formula	symmetry	theory	remark	result
KCuC2	No. 123	DFT-r2SCAN	-	volume of the conventional unit cell 89.05 Å³; number of atoms in the cell 4
Ga3P4	C2	r2SCAN+rVV10	-	volume of the conventional unit cell (112 atoms) 2237 Å³; volume per atom 19.97 Å³
α-Rh2O3	-	PET-MAD (a learned potential that was trained on r2SCAN), at its own relaxed structure and not DFT's	-	volume of the conventional unit cell (hexagonal axes, 30 atoms) 318.6 Å³
MgPd6Cu5	No. 65	DFT-r2SCAN	-	volume of the conventional unit cell 324.7 Å³; number of formula units Z 2
HfNbAl6	No. 65	DFT-PBEsol	-	volume of the conventional unit cell 260.4 Å³; number of atoms in the cell 16; volume per atom 16.27 Å³
Sr2PtO4	No. 74	DFT-PBEsol	-	volume of the conventional unit cell 440.9 Å³; number of atoms in the cell 28; volume per atom 15.75 Å³
SiTe	No. 14	r2SCAN+rVV10	-	volume of the conventional unit cell 231.6 Å³; number of formula units Z 4; volume per atom 28.95 Å³
Sc5IrGa2	No. 139	MACE-MPA-0 (machine-learned potential)	-	volume of the conventional unit cell (16 atoms) 308.9 Å³; volume per atom 19.31 Å³
Zn3As2	No. 224	LAK	doubtful: the cell may not be fully relaxed	volume of the conventional unit cell 210.3 Å³; number of formula units Z 2
Ca3Hf2SnN6	No. 12	SevenNet-0 (machine-learned potential)	-	volume of the conventional unit cell 318.5 Å³; number of formula units Z 2
wurtzite-stannite Cu2MgSiS4	-	DFT-r2SCAN	-	volume of the conventional unit cell (Z = 2) 298.1 Å³; volume per atom 18.63 Å³
Cd3ZnSe4	No. 160	r2SCAN+rVV10	-	volume of the conventional unit cell (hexagonal axes) 644.4 Å³; number of formula units Z 3
KRhSe2	R-3m	PET-OMAD-S (machine-learned potential)	-	volume of the conventional unit cell (hexagonal axes) 265.6 Å³; number of formula units Z 3; volume per atom 22.13 Å³
K4PtPdC4	No. 164	DFT-PBEsol	-	volume of the conventional unit cell (10 atoms) 234.3 Å³
Ca3FeCu2O6	No. 12	r2SCAN+rVV10	-	volume of the conventional unit cell 279.0 Å³; number of atoms in the cell 24; volume per atom 11.63 Å³
Cu6SnWSe7S	No. 160	PET-MAD-S 1.6 (machine-learned potential)	-	volume of the conventional unit cell (hexagonal axes) 1053 Å³; number of formula units Z 3
Al2Co	No. 164	DFT-PBEsol	-	volume of the conventional unit cell (3 atoms) 38.19 Å³; volume per atom 12.73 Å³
Sn2Ge	No. 225	DFT-PBE	-	volume of the conventional unit cell (12 atoms) 339.4 Å³; volume per atom 28.28 Å³
Ta3N5	No. 63	r2SCAN0	-	volume of the conventional unit cell (32 atoms) 403.8 Å³
Fr2As3	No. 69	DFT-PBEsol	-	volume of the conventional unit cell (40 atoms) 1614 Å³
Ge11C5	P3m1	DFT-PBEsol	-	volume of the conventional unit cell 273.4 Å³; number of atoms in the cell 16
MgTiO3 perovskite	No. 62	rigid-ion Morse (force field)	-	volume of the conventional unit cell 201.6 Å³; number of formula units Z 4
WMoPt2	No. 65	OFR2	-	volume of the conventional unit cell 120.6 Å³; number of formula units Z 2
CaNi3P6	P2/m	DFT-r2SCAN	-	volume of the conventional unit cell (10 atoms) 156.2 Å³; volume per atom 15.62 Å³
PtGe2	Pnnm	DFT-HSE06	-	volume of the conventional unit cell 105.1 Å³; number of formula units Z 2; volume per atom 17.52 Å³
Ag2TiBr6	No. 162	r2SCAN+rVV10	-	volume of the conventional unit cell 249.5 Å³; number of atoms in the cell 9; volume per atom 27.72 Å³
RaOs2O6	No. 92	DFT-r2SCAN	-	volume of the conventional unit cell (36 atoms) 509.8 Å³; volume per atom 14.16 Å³
SnSi3Ge4	No. 156	SCAN	-	volume of the conventional unit cell 183.6 Å³; number of formula units Z 1
CaLaPdAg	No. 6	r2SCAN+SOC	-	volume of the conventional unit cell 104.3 Å³; number of atoms in the cell 4; volume per atom 26.07 Å³
MgCdSnSe3	No. 8	DFT-PBEsol	-	volume of the conventional unit cell 277.2 Å³; number of formula units Z 2
Ba2ZnO3	No. 15	DFT-r2SCAN	-	volume of the conventional unit cell 837.6 Å³; number of formula units Z 8
BaCN2	No. 166	DFT-HSE06	-	volume of the conventional unit cell (hexagonal axes, Z = 3) 245.0 Å³